First-principles data

Calculations on tetragonal Rh3Fe13 [P4/mmm] with r²SCAN yield a largest atom-resolved magnetic moment of 3.04 μB, a magnetization of 2.30 T, a magnitude of the spin polarisation P at the Fermi energy of 49 % and a lowest energy among non-FM spin configurations, referenced to FM of 142 meV per magnetic atom.